Pb (111)/HfO2 (100) (polar orthorhombic hafnia structure) was studied in r2SCAN+rVV10 with HSE06 band edges, where its electron barrier equals 1.62 eV.